Calculated properties

According to r2SCAN and r2SCAN+rVV10, BaSr3S4 (barium strontium sulfide) (Cmmm, #65) has an electronic permittivity of 4.34, an ionic permittivity of 6.67, a refractive index of 2.08, a birefringence of 0.002, a reflectance below the gap of 0.124 and an electronic polarisability of 28.8 Å³ per formula unit.

According to r²SCAN, copper(I) hexafluorophosphate (Fm-3m, #225) (remark: has imaginary modes) has an electronic permittivity of 2.05, a refractive index of 1.43, a birefringence of 0.000, a reflectance below the gap of 0.032, an electronic polarisability of 6.98 Å³ per formula unit and a highest polar longitudinal frequency of 882 cm-1.

At the HSE06 level, Ca6HfO8 (calcium hafnium oxide) (Fm-3m, #225) shows an electronic permittivity of 3.20, a refractive index of 1.79, a birefringence of 0.000, a reflectance below the gap of 0.080 and an electronic polarisability of 21.9 Å³ per formula unit.

According to r2SCAN and r2SCAN+rVV10, CdSe (P42/mnm) (remark: has imaginary modes) has an electronic permittivity of 6.06, an ionic permittivity of 3.09, a refractive index of 2.46, a birefringence of 0.046, a reflectance below the gap of 0.178 and an electronic polarisability of 8.94 Å³ per formula unit. Experimentally, CdSe (P63mc) has an electronic permittivity of 6, a refractive index of 2.5 (single crystal, at 10000 nm) and a size of the birefringence of 0.019 (single crystal, positive (ne > no)).

According to r²SCAN, Na3AlP2 (sodium aluminum phosphide) (Ibam, #72) has an electronic permittivity of 5.69, an ionic permittivity of 9.19, a refractive index of 2.38, a birefringence of 0.204, a reflectance below the gap of 0.167 and an electronic polarisability of 19.5 Å³ per formula unit.

At the HSE06 level, Zn2(SeO3)F2 (Pnma, #62) shows an electronic permittivity of 3.05, a refractive index of 1.75, a birefringence of 0.114, a reflectance below the gap of 0.074 and an electronic polarisability of 9.31 Å³ per formula unit.

According to r²SCAN, Sr5Au2O8 (strontium gold oxide) (I4/mmm, #139) has an electronic permittivity of 4.27, an ionic permittivity of 8.92, a refractive index of 2.07, a birefringence of 0.152, a reflectance below the gap of 0.121 and an electronic polarisability of 28.1 Å³ per formula unit.

At the HSE06 level, M'-holmium tantalate shows an electronic permittivity of 4.11, a refractive index of 2.03, a birefringence of 0.084, a reflectance below the gap of 0.115 and an electronic polarisability of 8.81 Å³ per formula unit.